Computed values

According to DFT-r2SCAN, tetragonal Sn4GaPd3Ba2 in P-4m2 has a resistivity times mean free path along worst axis of 43.4 ×10⁻¹⁶ Ω m².

According to DFT-r2SCAN, monoclinic Sn3PdLa2 in Cm has a resistivity times mean free path along worst axis of 46.2 ×10⁻¹⁶ Ω m².

At the DFT-r2SCAN level, orthorhombic Zn9Pd4Y11 in Cmmm shows a resistivity times mean free path along worst axis of 32.9 ×10⁻¹⁶ Ω m².

At the DFT-r2SCAN level, Sc4MnGa3 in R-3m shows a resistivity times mean free path along worst axis of 17.2 ×10⁻¹⁶ Ω m² and a spin polarisation of current of 60 %.